Calculated properties

We ran PET-MAD-S 1.6 (machine-learned potential) on NaLi2VS2Se2 (Cmm2) and found that its unit-cell volume is 495.2 Å³, its number of atoms in the cell is 16 and its volume per atom is 30.95 Å³.
We ran r²SCAN on Pd6Sn5 (C2/c) and found that its unit-cell volume (Z = 4) is 855.8 Å³ and its volume per atom is 19.45 Å³.
When Mo3Cr5 (Cmmm) is calculated with r²SCAN, the unit-cell volume (Z = 2) is 228.0 Å³.
When InScPI (P4mm) is calculated with rev-vdW-DF2, the unit-cell volume is 119.9 Å³, the number of atoms in the cell is 4 and the volume per atom is 29.98 Å³.
We ran r²SCAN on Hf3Zn3N (Fd-3m) and found that its unit-cell volume (Z = 16) is 1702 Å³.
When PtAlGe (F-43m) is calculated with r²SCAN, the unit-cell volume (12 atoms) is 208.1 Å³.
We ran HSE on Ba2TaO4 (I4/mmm) and found that its unit-cell volume is 223.0 Å³ and its number of atoms in the cell is 14.
When Sr2SnO4 (P42/ncm) is calculated with r²SCAN+rVV10, the unit-cell volume is 412.4 Å³ and the number of formula units Z is 4.